Computed values

Sn$_{12}$As$_{2}$P$_{7}$ [P3m1] by DFT (r2SCAN) → unit cell volume (21 atoms) 493.9 Å³
Mg2Pt [I4/mcm] by r2SCAN+SOC → volume of the unit cell (Z = 4) 224.5 Å³
CrTi$_{6}$C$_{4}$Nb [P-6m2] by PET-OMat-S (machine-learned potential) → unit cell volume 151.1 Å³, number of formula units Z 1
C15 HoRh$_{2}$ by hybrid DFT (HSE06) → volume of the unit cell 411.8 Å³, number of formula units Z 8
La$_{7}$LuSi$_{8}$O$_{28}$ [P1] by DFT-PBEsol → unit cell volume (44 atoms) 590.6 Å³, volume per atom 13.42 Å³
Si-III by PET-MAD-S 1.6 (machine-learned potential) → volume of the unit cell 293.7 Å³, number of atoms in the cell 16
AuPbSb [F-43m] by DFT-PBEsol → conventional cell volume 319.1 Å³, number of atoms in the cell 12
Na$_{2}$CoS$_{2}$ [Ibam] by DFT-PBE → unit cell volume (Z = 4) 406.4 Å³, volume per atom 20.32 Å³